crystal; space group; theory; remark; result
monoclinic LiBaBF₆; P2₁, monoclinic; DFT-PBE; -; "unit cell volume 245.0 Å³; number of formula units Z 2"
moncheite (platinum ditelluride); -; DFT (LDA); -; "unit cell volume (3 atoms) 71.51 Å³; volume per atom 23.84 Å³"
monoclinic RbFeSe₂ (rubidium iron selenide); C2/c, monoclinic; DFT-HSE06; -; unit cell volume (16 atoms) 506.6 Å³
monoclinic K₂PbCd₂Te₄ (potassium lead cadmium telluride); C2/m, monoclinic; DFT-r2SCAN; -; unit cell volume (18 atoms) 646.9 Å³
La2TiInO6; P4/mmm; DFT-PBEsol; -; unit cell volume (10 atoms) 130.1 Å³
orthorhombic B₂NP; Pmn2₁, orthorhombic; PET-OMat-S (machine-learned potential); -; "unit cell volume 69.31 Å³; number of formula units Z 2; volume per atom 8.664 Å³"
Rb2PbSnGeSe4; Cm; DFT-PBEsol; -; "unit cell volume 545.3 Å³; number of formula units Z 2"
Ca4Ag4Cd; I4/mmm; DFT-PBEsol; -; "unit cell volume (Z = 2) 473.9 Å³; volume per atom 26.33 Å³"
TiMo; R-3m; DFT-PBEsol; -; "unit cell volume (hexagonal axes) 94.14 Å³; number of formula units Z 3"
monoclinic BiSbSe₂Te; C2/m, monoclinic; PET-OMAD-S+D3(BJ) (machine-learned potential); -; "unit cell volume 545.2 Å³; number of formula units Z 4"
HgZnTe2; R3m; r2SCAN+rVV10; -; "unit cell volume (hexagonal axes) 375.6 Å³; number of atoms in the cell 12"
trigonal magnesium monosulfide; P3m1, trigonal; DFT-r2SCAN; -; "unit cell volume 903.2 Å³; number of formula units Z 20"
monoclinic BaCaMn₄As₄ (barium calcium manganese arsenide); Pm, monoclinic; DFT-r2SCAN; "not the ground state; doubtful"; "unit cell volume 221.3 Å³; number of formula units Z 1; volume per atom 22.13 Å³"
CaSn7; Fm-3m; DFT-r2SCAN; -; unit cell volume (32 atoms) 865.0 Å³
tetragonal NaZn₂InTe₄ (sodium zinc indium telluride); I4̄2m, tetragonal; HSE06+D3; -; unit cell volume (Z = 2) 502.1 Å³
trigonal MoSiGe; P3₂12, trigonal; DFT-PBEsol; -; unit cell volume (9 atoms) 126.1 Å³